Q: What does hybrid DFT (HSE06) give for monoclinic MoO(P$_2$O$_7$) (P2$_1$/c)?
A: The calculated band gap is 3.14 eV.

Task: estimate the GW (G0W0@PBE) result for TeAsBr (C2/m).
Answer: calculated band gap 0.84 eV

Task: estimate the evGW0@r2SCAN result for triclinic InAu$_2$AsS$_4$ (P1) (on the lattice of InAu2AsSe4).
Answer: calculated band gap 2.17 eV

Q: What does rev-vdW-DF2 give for Sn3Si5C6Ge2 (P3m1) (+1.6% biaxial strain in the (0001) plane, other dimensions held)?
A: The calculated band gap is 0.00 eV.

Task: estimate the hybrid DFT (HSE06) result for HgWO3F2 (P21/m).
Answer: calculated band gap 4.82 eV

Q: What does hybrid DFT (HSE06) give for trigonal Cr$_4$ZrSe$_8$ (P$\bar{3}$m1) (on the lattice of Cr4TiSe8)?
A: The calculated band gap is 0.00 eV.

Task: estimate the hybrid DFT (HSE06) result for Ag2Si2O5 (Pbcn).
Answer: calculated band gap 2.87 eV

Q: What does hybrid DFT (HSE06) give for VTi2SiC4 (P3m1)?
A: The calculated band gap is 0.00 eV.